Calculated properties

In0.4375Al0.5625As/GaAs0.9375P0.0625 on GaAs(001) by HSE06 + spin-orbit coupling -> ΔEc (second layer relative to the first layer) -0.160 eV, ΔEv (first layer relative to the second layer) -0.154 eV, computed band gap Eg of the first layer 1.67 eV, computed band gap Eg of the second layer 1.35 eV
Ca6Cr2N6H (space group R-3) by r2SCAN -> Cr–N nearest-neighbor distance 1.80 Å, Ca–N nearest-neighbor distance 2.46 Å, Ca–H nearest-neighbor distance 2.64 Å
Zr2CI2 (space group R-3m) by rev-vdW-DF2 -> isolated-layer ionization energy IE (work function if metallic) 3.92 eV, 2D magnetization M2D of a freestanding layer 0 μB per nm², computed band gap increase from bulk to freestanding monolayer 0.00 eV, vacuum-level shift from one side of a freestanding layer to the other 0.00 eV
YBiSe3 (space group P21/m) by r²SCAN+rVV10 shifted to the HSE06 gap -> refractive index extrapolated to infinite wavelength 3.03, high-frequency dielectric constant ε∞ 9.17, index of refraction at 589 nm 3.63, birefringence Δn at long wavelengths 0.231, birefringence at 589 nm 0.422, lowest photon energy with direct absorption coefficient α_dir ≥ 1 μm⁻¹ 2.02 eV
Ta4WC5(110) surface (space group I4/mmm), d_slab = 8.8 Å by HSE06 (remark: doubtful: it includes the strain energy of another functional's geometry) -> surface energy γ 1.6 J m-2
Ca2MgAl2Se6 (space group P1) by optPBE-vdW -> volume per atom 30 Å3/atom
SrPtCu2 (space group Pmmn) by r2SCAN -> hyperbolic window width 0.00 eV, average interband dielectric loss factor ε″ over the 800–2500 nm band 29
Rb2Pt(CN)4 (space group Imma), S on the N site (S_N), 8g site at (0.25, 0.53, 0.25) by HSE06 -> (0/+1) CTL above the VBM 2.08 eV, (0/+1) CTL below the CBM 1.40 eV
ordered Hf0.25Zr0.25Ti0.5N (space group Pmm2) by SCAN -> average DOS within approximately ±0.2 eV of the Fermi level 0.274 states/eV per atom
Nb3CrMo4 (space group P4/mmm) by PBEsol -> lowest zone-center optical phonon frequency (negative if imaginary) 63.14 1/cm
TiNiAgAl (space group F-43m) by HSE12 -> volume per atom 14 Å3/atom
Ba4CaTiNb2O12 (space group Fd-3m) by r2SCAN -> ΔHf -3.3 eV per atom
HgCd2O3 (space group R-3m) by HSE06 -> computed smallest valence-to-conduction band separation at the same k-point 1.48 eV
InP–Hg0.25Mg0.75S0.625Se0.375 heterointerface, strained to InP (110) by HSE06 + spin-orbit coupling -> ΔEv (first layer relative to the second layer) 0.992 eV, computed band gap Eg of the first layer 1.38 eV, computed band gap Eg of the second layer 2.37 eV
C20H14I2N4O2 (space group P-1) by r²SCAN+rVV10 -> per-atom electron population of the occupied N(2p) states 3.6, DOS-weighted average of E − E_VBM over occupied N 2p states -4.85 eV, per-atom electron population of the occupied I(5p) states 4.7, DOS-weighted average of E − E_VBM over occupied I 5p states -2.49 eV
FeGa2S4 (space group I-42m) by r2SCAN -> average phonon frequency of the Fe atoms 182 1/cm, average phonon frequency of the Ga atoms 180 1/cm, average phonon frequency of the S atoms 264 1/cm
Y5IrPd2 (space group Pbam) by r2SCAN -> Y-4d N(EF) per eV per Y atom 0.84, Ir-5d N(EF) per eV per Ir atom 0.089, Pd-4d N(EF) per eV per Pd atom 0.12
CdIn2GeAs4 (space group I-42m) by r²SCAN+rVV10 -> ρ_calc 5.59 g/cm^3, ΔE vs. competing phases 6 meV per atom, E_coh 3.11 eV per atom
glaserite-type Rb3LuV2O8 by r²SCAN shifted to the HSE06 gap -> RI at 589 nm (polarization ⊥ c) 1.86, RI at 589 nm (along c) 1.91
Co2AuSi4 (space group R-3m), Ge on the Si site (Ge_Si) (10-fold site), 1 in every 16 substituted by AM05 -> average DOS within approximately ±0.4 eV of the Fermi level 0.399 states/eV per atom
VO (space group Pmmn), double counting: following, bands: pbesol, kelvin: 600 by PBEsol+DMFT at 600 K -> magnetic-ion contribution to the states at the poorer edge of the DMFT gap (0 if there is no gap or a wide band sets it) 92 %
ordered In0.5Al0.5P0.25Sb0.75 (space group P3m1), lattice fixed to that of In2Ga2PSb3 by r2SCAN (remark: doubtful: the gap is so narrow that the bands may be crossed or inverted) -> computed minimum direct band gap 0.021 eV
Mo5RhAl2 (space group P-4m2) by PBEsol -> lowest zone-center optical phonon frequency (negative if imaginary) 124.1 1/cm, phonon resistivity ρph perpendicular to c at room temperature 39.18 uOhm cm, phonon-limited electrical resistivity ρc at room temperature 44.53 uOhm cm, λ 0.619, electronic mean free path at room temperature 3.392 nm
cubic perovskite BaPaO3 by r2SCAN -> Pa–O nearest-neighbor distance 2.25 Å, Ba–O nearest-neighbor distance 3.17 Å